DFT results

Compound	Space group	Method	Remark	E<sub>a</sub>(CO<sub>2</sub>(g) dissociative adsorption, RPBE) [eV]	RPBE transition-state energy for CO<sub>2</sub> dissociation [eV]
(001)-oriented orthorhombic Cd<sub>2</sub>PbAs<sub>4</sub> surface	No. 62	RPBE	on (001), C next to Cd, O to As	2.212	2.21